Computed values

We ran r2SCAN meta-GGA on a (100) slab of monoclinic C1 Fe2 Si2 Y2 (#12) (terminated by a half layer of Y, with C beneath) and found that its work function is 3.03 eV.
When a missing hydrogen atom in triclinic C$_{32}$H$_{22}$F$_{10}$N$_{2}$O$_{6}$ (#2) (Wyckoff site 2i, x = 0.26, y = 0.74, z = 0.36) is calculated with r2SCAN+rVV10 with HSE06 band edges (remark: further charges may be stable), the zero phonon line (electron capture at charge +1) is 3.14 eV, the relaxation energy (electron capture at charge +1) is 0.22 eV, the mean phonon energy (electron capture at charge +1) is 108 meV, the emission peak if radiative (electron capture at charge +1) is 2.92 eV and the emission width at 300 K (electron capture at charge +1) is 0.37 eV.
When orthorhombic SiHF$_{3}$ (trifluorosilane) (#36) (under an applied pressure of 3 GPa) is calculated with HSE06+BSE, the binding energy of the lowest direct exciton is 2.696 eV, the energy of the lowest bright exciton is 7.638 eV and the refractive index at 589 nm with excitons is 1.489.
We ran r2SCAN+rVV10 with HSE06 band edges on Fm-3m SrTe(100) on I-42d CuInS2(110) and found that its valence offset (film less substrate) is -0.17 eV and its conduction offset (film less substrate) is 0.84 eV.